Calculated properties

When rhombohedral K₄BeP₂ in R-3m is calculated with HSE06@PBE, the calculated lowest direct bandgap is 1.947 eV. When Lu2RuHg in P4/mmm is calculated with anisotropic Eliashberg theory in PBEsol, the superconducting transition temperature from anisotropic Eliashberg theory is 0.0 K.